La5CoRe3O16 [P-1] / r2SCAN+U / electron density of states mass: 7.8 m_e / effective density of conduction states at 300 K: 5.5e+20 per cm³ / distance to the next conduction band of its spin: 0.00 eV / distance to the conduction bottom of the other spin: 0.04 eV / hole mass: 7.9 m_e / hole density of states mass: 3.7 m_e
AgAsSe [Pnma] / r2SCAN+rVV10 / formation energy: -0.1 eV/atom
Ba2OSe [Pmn21], fluorine atom occupying a selenium lattice site (F_{Se}), in the growth that favours it most / r2SCAN+rVV10 with HSE06 band edges / formation energy with Fermi level at valence band top (charge +1): -2.31 eV / formation energy with Fermi level at valence band top (charge 0): 0.43 eV / formation energy with Fermi level at valence band top (charge -1): 4.29 eV
CaSbO2I [P21/m] / DFT-r2SCAN / electrons per atom (filled shells, Sb 5s): 1.6 / band centre from the valence band top (filled shells, Sb 5s): -6.70 eV / electrons per atom (filled shells, Sb 5p): 1.6 / band centre from the valence band top (filled shells, Sb 5p): -4.08 eV / electrons per atom (filled shells, O 2p): 5.1 / band centre from the valence band top (filled shells, O 2p): -3.58 eV